formula & space group & functional & CIE L* & a* value & CIE 1976 b* coordinate & C*$_{ab}$ \\
\hline
AlGa$_{4}$Rh & I4/mcm & r2SCAN & 81 & -4 & -2 & 4 \\
Mg$_{3}$Pd$_{4}$Si & I4/mmm & r2SCAN & 78 & 8 & 21 & 22 \\
CaIn$_{7}$Pd$_{5}$ & Imm2 & r2SCAN & 81 & 3 & 6 & 7 \\
C$_{2}$GeSbZr$_{4}$ & P$\bar{6}$m2 & r2SCAN & 75 & 1 & 1 & 2 \\